DFT results

Task: estimate the DFT (r2SCAN) result for monoclinic Cu2Ga2Se3S (space group No. 5) (at 600 K).
Answer: lattice thermal conductivity (a) 3.3 W/(m K), lattice thermal conductivity (b) 3.1 W/(m K) and lattice thermal conductivity (c) 3.0 W/(m K)

Q: What does r²SCAN+rVV10 give for monoclinic C16H14Cl2O3 (space group No. 4)?
A: The electrons per atom (filled shells, C 2p) is 2.7, the band centre from the valence band top (filled shells, C 2p) is -5.22 eV, the electrons per atom (filled shells, H 1s) is 0.6, the band centre from the valence band top (filled shells, H 1s) is -5.71 eV, the electrons per atom (filled shells, O 2p) is 4.4 and the band centre from the valence band top (filled shells, O 2p) is -4.96 eV.

Q: What does r²SCAN+U give for tetragonal MgTi2O4 (space group No. 88)?
A: The percent change of axes for 1 percent of volume (a) is 0.29 and the percent change of axes for 1 percent of volume (c) is 0.42.

Q: What does DFT (r2SCAN) give for orthorhombic Ti3MoSi2 (space group No. 42)?
A: The volume is 15.0 Å³/atom.

Task: estimate the DFT (r2SCAN) result for Ba2ZnTeO6 (space group Fm-3m).
Answer: density 6.92 g/cm³, energy above competing phases -42 meV/atom and cohesive energy 4.69 eV/atom

Task: estimate the DFT (r2SCAN) result for Ba2Pd(OH)6 (space group P21/c).
Answer: electron mass (at 16° from c) 3.3 m_e, electron mass (along b) 8.9 m_e and electron mass (at 16° from the normal to the bc plane) 17 m_e

Q: What does r²SCAN with HSE06 band edges give for a V_{Se} center in tetragonal Ag2BeGeSe4 (space group No. 82)?
A: The unpaired electrons (charge +2) is 0.00, the unpaired electrons (charge +1) is 1, the unpaired electrons (charge 0) is 0.00 and the unpaired electrons (charge -2) is 0.00.

Q: What does DFT (r2SCAN) give for orthorhombic Ba2Ag4O3 (space group No. 63)?
A: The net magnetic moment is 0.00 μB/atom.

Q: What does r²SCAN + SOC give for La4N2S3 (space group Pnnm)?
A: The undoped Seebeck coefficient (900 K) is -232 μV/K.

Task: estimate the DFT (r2SCAN) result for monoclinic KLa2TaO6 (space group No. 12) (at 300 K).
Answer: lattice thermal conductivity within one 100 nm grain (a) 2.8 W/(m K), lattice thermal conductivity within one 100 nm grain (b) 3.2 W/(m K) and lattice thermal conductivity within one 100 nm grain (c) 2.2 W/(m K)

Task: estimate the r²SCAN with HSE06 band edges result for a Sb_{Sn} center in trigonal barium copper tin sulfide (space group No. 152).
Answer: transition level above valence band (+1/0) 0.89 eV, transition level below conduction band (+1/0) 0.72 eV, transition level above valence band (0/-1) 0.99 eV and transition level below conduction band (0/-1) 0.61 eV

Task: estimate the DFT (r2SCAN) result for orthorhombic La6Fe2Zn (space group No. 71).
Answer: mean Bader basin volume (La) 30.1 Å³, mean Bader basin volume (Fe) 24.4 Å³ and mean Bader basin volume (Zn) 34.5 Å³

Task: estimate the hybrid DFT (HSE06) result for orthorhombic Nd3Si2O8Cl (space group No. 62) (remark: 4f levels left out).
Answer: calculated band gap 5.94 eV

Task: estimate the DFT (r2SCAN) result for cubic Fr2MnFe(CN)6 (space group No. 225).
Answer: net magnetic moment 0.31 μB/atom

Task: estimate the r²SCAN+rVV10 result for C12H24Br8Fe3N24 (space group P-3).
Answer: mean electron effective mass 37.00 m_e

Task: estimate the DFT (r2SCAN) result for rhombohedral PbCd2UO6 (space group No. 148).
Answer: mean Bader basin volume (Pb) 21.2 Å³, mean Bader basin volume (Cd) 16.0 Å³, mean Bader basin volume (U) 14.3 Å³ and mean Bader basin volume (O) 14.6 Å³

Task: estimate the hybrid DFT (HSE06) result for tetragonal zinc manganese oxide (space group No. 88).
Answer: calculated least direct gap 2.60 eV
Measurements on ZnMn2O4 (spinel, I41/amd) find a band gap of 1.7 eV (p-type).

Task: estimate the DFT (r2SCAN) result for hexagonal titanium monoarsenide (space group No. 194).
Answer: superconducting temperature at other mu star (0.10) 0.00 K and superconducting temperature at other mu star (0.16) 0.00 K

Task: estimate the HSE06 + SOC result for holes in CaCuScTe2Se (space group Cmcm).
Answer: Seebeck coefficient at 600 K (doping 1e+18 per cm³) 505 μV/K, Seebeck coefficient at 600 K (doping 1e+19 per cm³) 314 μV/K, Seebeck coefficient at 600 K (doping 1e+20 per cm³) 159 μV/K and Seebeck coefficient at 600 K (doping 1e+21 per cm³) 52 μV/K

Task: estimate the r²SCAN+rVV10 result for rhombohedral chromium diselenide (space group No. 160) (at 300 K).
Answer: frequency below which heat is carried (50%) 67 cm-1 and frequency below which heat is carried (90%) 114 cm-1

Q: What does r²SCAN+rVV10 with HSE06 band edges give for a Ta3AlC2 (0001) [P63/mmc]/KLaTe2 (0001) [R-3m] stack (remark: this method failed a lab check: a barrier's change between two metals on one substrate)?
A: The electron barrier is 2.01 eV and the hole barrier is -0.0536 eV.

Q: What does DFT (r2SCAN) give for monoclinic MgAu5 (space group No. 12)?
A: The permittivity at 633 nm (ε1) is -15 and the permittivity at 633 nm (ε2) is 6.0.

Q: What does DFT (r2SCAN) give for tetragonal gallium(II) oxide (space group No. 92) (at 600 K)?
A: The frequency below which heat is carried in 100 nm grains (50%) is 64 cm-1 and the frequency below which heat is carried in 100 nm grains (90%) is 219 cm-1.

Q: What does DFT (r2SCAN) give for orthorhombic TbMoB4 (space group No. 55)?
A: The elastic constant (C11) is 495 GPa, the elastic constant (C12) is 81.2 GPa, the elastic constant (C13) is 103 GPa, the elastic constant (C22) is 490 GPa, the elastic constant (C23) is 112 GPa and the elastic constant (C33) is 424 GPa.